Crystal; Space group; System; Functional; Remark; Absolute Seebeck coefficient S(T = 300 K) at doping level N = 1e+18 cm⁻³ [μV K⁻¹]; Absolute Seebeck coefficient S(T = 300 K) at doping level N = 1e+19 cm⁻³ [μV K⁻¹]; Absolute Seebeck coefficient S(T = 300 K) at doping level N = 1e+20 cm⁻³ [μV K⁻¹]; Absolute Seebeck coefficient S(T = 300 K) at doping level N = 1e+21 cm⁻³ [μV K⁻¹]
Cs2KRh(CN)6; P21/c; CB electrons; r²SCAN+SOC; The electrons are so heavy that they may hop rather than move in bands, which the calculation assumes; -752; -554; -355; -150
BaLaGaS4; P21/m; CB electrons; r²SCAN+SOC; -; -447; -254; -92; -21
Ca2TiO4; Fddd; CB electrons; HSE06+SOC; -; -428; -236; -82; -21
CsMgH3; R-3m; free holes; r²SCAN+SOC; -; 647; 449; 256; 93